With isotropic Eliashberg theory in PBEsol, we obtain for Na5C4S2 (Cmcm) an isotropic Eliashberg Tc of 2.1 K.